Simulation summary

We ran DFT-PBEsol on Cd₂InPN₄ (Pmn2₁) (lattice parameters set to Mg₂InPN₄ values) and found that its lowest optical phonon at the zone centre (negative if imaginary) is 61.77 cm⁻¹. We ran SG4 on chalcopyrite CdSnAs₂ (I4̄2d) (biaxially strained by -1.5% in the (100) plane) and found that its lowest optical phonon at the zone centre (negative if imaginary) is 31.70 cm⁻¹. When La₄Bi₃Te (lanthanum bismuth telluride) (I4/mmm) is calculated with r²SCAN+rVV10, the formation energy is -1.47 eV per atom. We ran DFT-r2SCAN on KCeP2S6 (P21/c) and found that its nearest neighbours (P–S) is 2.00 Å, its nearest neighbours (Ce–S) is 2.99 Å and its nearest neighbours (K–S) is 3.24 Å. We ran r²SCAN+rVV10 on MgHgCd₂Se₄ (magnesium mercury cadmium selenide) (I4̄2m) (calculated at 300 K) and found that its lattice thermal conductivity is 1.4 W/(m K), its isotopically pure lattice thermal conductivity is 1.4 W/(m K), its lattice thermal conductivity in 100 nm grains is 0.89 W/(m K), its lattice thermal diffusivity is 0.96 mm²/s, its isochoric heat capacity is 1.42 MJ/(m³ K) and its heat capacity weighted anharmonic linewidth percent of frequency is 3.6. When p-type transport in LaHO (P4/nmm) is calculated with r²SCAN with spin–orbit coupling, the Seebeck coefficient at 900 K (doping 1e+18 per cm³) is 656 μV/K, the Seebeck coefficient at 900 K (doping 1e+19 per cm³) is 458 μV/K and the Seebeck coefficient at 900 K (doping 1e+20 per cm³) is 264 μV/K. We ran DFT-r2SCAN on MgTi2CrIr2Al2 (P-4m2) and found that its quadrupole coupling size (Ti) is 14.7 MHz, its highest NQR line (Ti) is 2.98 MHz, its field gradient Vzz (Cr) is -2.17 ×10²¹ V/m², its field gradient's asymmetry (Cr) is 0.05, its quadrupole coupling size (Cr) is 7.88 MHz and its highest NQR line (Cr) is 3.94 MHz. When conduction electrons in MgSeO₃·2H₂O (P2₁/c) is calculated with r²SCAN with spin–orbit coupling, the highest power factor over relaxation time (300 K) is 7.0 ×10¹⁰ W/(m K² s), the highest power factor over relaxation time (600 K) is 15 ×10¹⁰ W/(m K² s) and the highest power factor over relaxation time (900 K) is 18 ×10¹⁰ W/(m K² s). We ran MS-B86bl on a neutral Ta vacancy in HfZr2TaN4 (P3m1) (32-atom cell, from the pure elements) (remark: doubtful: it includes the strain energy of another functional's geometry) and found that its formation energy is 2.40 eV. We ran r²SCAN+U on NaCoPO4 (Pnma) and found that its distance to the next valence band of its spin is 0.00 eV. We ran DFT-r2SCAN on Y₄Rh₇Si₆ (yttrium rhodium silicide) (Im3̄m) and found that its interband ε2 (3 eV) is 15 and its interband ε2 (5 eV) is 8.9. When intermetallic Ir₃Co₄ (R3m) (uniaxially strained by +1% along [11̄00]) is calculated with DFT-PBEsol, the net magnetic moment is 0.95 μB per atom. When intermetallic La₆ZnGa₃ (P2₁/m) is calculated with DFT-r2SCAN, the electrons per atom (filled shells, Ga 4s) is 1.2, the band centre from the Fermi level (filled shells, Ga 4s) is -5.88 eV, the electrons per atom (filled shells, Ga 4p) is 2.0 and the band centre from the Fermi level (filled shells, Ga 4p) is -1.44 eV. We ran DFT-HSE06 on CaPdO₃ (calcium palladium oxide) (P6₃/mmc) and found that its mean electron effective mass is 0.87 electron masses. We ran DFT-r2SCAN on intermetallic WRh₂Ir (Cmcm) and found that its plasma frequency is 4.74 eV, its rms Fermi velocity is 4.27 ×10⁵ m/s, its resistivity times mean free path is 10.2 ×10⁻¹⁶ Ω m², its lowest plasma frequency is 4.17 eV, its highest plasma frequency is 5.25 eV and its resistivity times mean free path along best axis is 8.25 ×10⁻¹⁶ Ω m². When 1T-ZrSe₂ (P3̄m1) (calculated at 300 K) is calculated with r²SCAN+rVV10, the cubic forces at classical thermal displacements percent of harmonic is 18, the four phonon percent of heat carrying phonons scattering is 7 and the tunnelling percent of conductivity is 1. When CuSe2Br (P21/c) is calculated with r²SCAN+rVV10, the rms displacement along one axis at 0 K (Cu) is 0.054 Å, the rms displacement along one axis at 0 K (Se) is 0.047 Å and the rms displacement along one axis at 0 K (Br) is 0.052 Å. When BSi₂As (I4̄2d) (biaxially strained by -0.75% in the (001) plane) is calculated with SOGGA, the lowest optical phonon at the zone centre (negative if imaginary) is 138.5 cm⁻¹. When the (100) surface of Sc4CS3 (I4/mmm) (5.0 Å film) is calculated with DFT-HSE06, the density of states within about 0.2 eV of the Fermi level is 0.348 states/eV per atom. We ran DFT-r2SCAN on MnZnSb (manganese zinc antimonide) (P2₁/m) and found that its sizes of spin moments (with spin-orbit coupling, Mn) is 3.66 μB. When tungsten bronze K₂LaNb₅O₁₅ (biaxially strained by -2.4% in the (001) plane) is calculated with DFT-PBEsol, the volume is 12.9 Å³ per atom. We ran DFT-PBEsol on GaSnSb (gallium tin antimonide) (P3̄m1) (uniaxially strained by -1.5% along [11̄00]) and found that its lowest optical phonon at the zone centre (negative if imaginary) is 28.79 cm⁻¹. We ran DFT-r2SCAN on NaZnSnAs (P212121) and found that its volume is 23.4 Å³ per atom. When Ag substituting for Sr in Sr2Cu3O5 (Cmmm) (1 in 8) is calculated with DFT-r2SCAN, the density of states within about 0.4 eV of the Fermi level is 0.266 states/eV per atom. When Pb₆Sb₂O₁₃ (Imm2) is calculated with DFT-r2SCAN, the energy above hull is 0.0 meV/atom, the cohesive energy is 4.16 eV/atom, the density is 8.97 g/cm³ and the formation energy with spin-orbit coupling is -1.262 eV/atom. When RuIrPbO6 (P312) (at 8 GPa) is calculated with DFT-PBEsol, the volume is 12.2 Å³ per atom. When NbTeSe (P3m1) is calculated with r²SCAN+rVV10, the states at Fermi level with spin-orbit coupling is 0.71 per eV per atom. When Y₄Pd₁₂PS₁₅ (R32) is calculated with HSEsol, the density of states within about 0.4 eV of the Fermi level is 0.235 states/eV per atom. When Na2PtSe2 (Cmc21) (-1.2% uniaxial strain along [010]) is calculated with PET-MAD-S 1.6 (machine-learned potential), the lowest optical phonon at the zone centre (negative if imaginary) is 20.61 cm⁻¹. We ran TASK on ScGaAl2N4 (P3m1) and found that its hole mass (harmonic mean over directions) is 0.847 m_e. When Ba₂TeS (R3̄m) (calculated at 600 K) is calculated with r²SCAN+rVV10, the median free path (heat carriers) is 12 nm, the median speed (heat carriers) is 1.7 km/s and the median lifetime (heat carriers) is 6.7 ps. We ran r²SCAN+rVV10 with HSE06 band edges on substitutional F on the O site (F_O) in SrBi₂O₄ (strontium bismuth oxide) (C2/m) (Wyckoff position 4i (0.33, 0, 0.58), at the chemical potential limit that most favours the defect) and found that its formation energy with Fermi level at valence band top (charge +1) is -1.79 eV, its formation energy with Fermi level at valence band top (charge 0) is 1.46 eV and its formation energy with Fermi level at valence band top (charge -1) is 4.50 eV.